DFT results

amorphous Mg-Sn-In-Si-O (cation ratio Mg:Sn:In:Si = 30:28:23:19) | r2SCAN meta-GGA (remark: a learned potential made the glass) | static relative permittivity: 12.338
amorphous In₂O₃ | r2SCAN meta-GGA (remark: a learned potential made the glass) | static dielectric constant: 15.31 | ε_∞: 4.63